First-principles data

monoclinic aluminum thiophosphate in C2/m, 2D form, 2-layer slab | r2SCAN+D3(BJ) | surface electron affinity: 4.00 eV
tetragonal UNi3 in P-4m2 | DFT-r2SCAN | volume: 13.7 Å³ per atom
CaLaCrVO6 in Pc | r2SCAN+U | magnetic moment: 0.00 μB per atom
monoclinic K2UO2I4 in C2/m | r2SCAN with spin–orbit coupling | valence spin splitting: 0.00 meV | valence spin splitting coefficient α: 0.00 eV Å | conduction spin splitting: 0.00 meV | conduction spin splitting coefficient α: 0.00 eV Å
orthorhombic Co2Ni3Pt3 in Pmmm | r2SCAN with spin–orbit coupling | spin magnetisation: 0.91 T
hexagonal Ga2ZrSe4(10-16) surface in P63/mmc | DFT-r2SCAN | surface energy: 0.63 J/m²
tetragonal Zr4PtZn in I422 | DFT-r2SCAN | elastic constant (C11): 174 GPa | elastic constant (C12): 113 GPa | elastic constant (C13): 99.7 GPa | elastic constant (C33): 158 GPa | elastic constant (C44): 35.9 GPa | elastic constant (C66): 8.0 GPa
K3AuO in Pm-3m, (100) surface, ending in K2O over KAu, from the bulk band edges | DFT-HSE06 | surface electron affinity: 1.77 eV